First-principles data

When Na2CrF4 (space group P21/c) is calculated with DFT-HSE06, the unit cell volume is 182.5 Å³, the number of formula units Z is 2 and the volume per atom is 13.04 Å³.
When Ni3Pd7 (space group C2/m) is calculated with DFT-r2SCAN, the unit cell volume is 278.2 Å³ and the number of formula units Z is 2.
When AlNNb (space group #129) is calculated with DFT-PBE, the unit cell volume (Z = 2) is 79.23 Å³.
We ran DFT-HSE06 on Ag3Ir5S9 (space group #157) and found that its unit cell volume (Z = 2) is 647.7 Å³ and its volume per atom is 19.05 Å³.
When MoS4Sn (space group #187) is calculated with r2SCAN+D3(BJ), the unit cell volume is 120.4 Å³ and the number of formula units Z is 1.
We ran DFT-r2SCAN on BCuHgS4Zn (space group #82) and found that its unit cell volume is 285.2 Å³ and its number of atoms in the cell is 16.
We ran DFT-r2SCAN on TiGa3Si2 (space group Imm2) and found that its unit cell volume (156 atoms) is 2654 Å³ and its volume per atom is 17.01 Å³.
We ran DFT (LDA) on Ga2O2Se (space group I4/mmm) and found that its unit cell volume is 128.9 Å³ and its number of atoms in the cell is 10.
When CsS4Ta2 (space group #58) is calculated with r2SCAN+rVV10, the unit cell volume (14 atoms) is 340.6 Å³.
We ran DFT-r2SCAN on Ir2Pu (space group #227) and found that its unit cell volume is 432.5 Å³ and its number of atoms in the cell is 24.
We ran DFT-PBEsol on KO6SrTa2 (space group #123) and found that its unit cell volume is 128.0 Å³ and its number of formula units Z is 1.
We ran PET-MAD-S 1.6+D3(BJ) (machine-learned potential) on CsF6Mg2Rb (space group #187) and found that its unit cell volume (10 atoms) is 164.5 Å³.